Crystal; Space group; Theory; Result
Ta2Ti; P63/mmc; GGA-PBEsol; "unit-cell volume 103.9 Å³; number of formula units Z 2"
RbLiMgSe2; I-4m2; vdW-DF-cx; "cell volume V 263.8 Å³; number of atoms in the cell 10; volume per atom 26.38 Å³"